First-principles data

When K3NaAg2As2 in No. 6 is calculated with r2SCAN+rVV10, the calculated smallest direct gap is 1.50 eV.
We ran DFT-HSE06 on NaSrGaP2 in No. 12 and found that its calculated smallest direct gap is 1.20 eV and its calculated Eg^SOC is 1.20 eV.
We ran PBE0 on cubic perovskite potassium magnesium trifluoride and found that its calculated smallest direct gap is 10.53 eV.
We ran DFT-HSE06 on Cs6CdF8 in No. 148 and found that its calculated smallest direct gap is 6.87 eV and its calculated Eg^SOC is 6.86 eV.